First-principles data

Crystal  Symmetry  Case  Functional  Binding energy from the Fermi level [eV]  Binding energy shift [eV]  Initial state part of the shift [eV]  Screening part of the shift [eV]
A15 PdV3  Pm-3n, #223  Pd 3d, reference: palladium, in space group 225  DFT-r2SCAN  337.17  2.09  1.71  0.38
9M-IrBaO3  -  Ir 4f, reference: iridium, in space group 225  DFT-r2SCAN  61.63  0.83  0.70  0.13
B2 NiMn  Pm-3m, #221  Ni 2p, reference: NiAl, in space group 221  DFT-r2SCAN  852.62  -0.18  0.77  -0.95
inverse perovskite InTi3N  -  In 3d, reference: indium, in space group 139  DFT-r2SCAN  443.72  -0.18  -0.17  -0.01